Compound	Symmetry	observed	Method	Result
InAl2P2As	Imm2	-	r2SCAN	wavenumber of the lowest-lying optical phonon at the Brillouin zone centre (negative if imaginary) 86.49 cm-1; mean linear thermal expansivity at 300 K 4.090 ×10⁻⁶ K⁻¹; mode-averaged Grüneisen parameter at T = 300 K 0.612; heat capacity at constant pressure (300 K) 130.32 J/(mol K); entropy at 298.15 K 156.54 J/(mol K)
TaN	I4₁md	TaN (phase not stated): heat capacity = 9.7 cal/(mol K) (293 K)	r2SCAN	heat capacity at constant volume (50 K) 3.6 J/(mol K); heat capacity at constant volume (100 K) 14.0 J/(mol K); heat capacity at constant volume (200 K) 28.6 J/(mol K); heat capacity at constant volume (298 K) 37.2 J/(mol K); heat capacity at constant volume (600 K) 46.0 J/(mol K); heat capacity at constant volume (1000 K) 48.4 J/(mol K)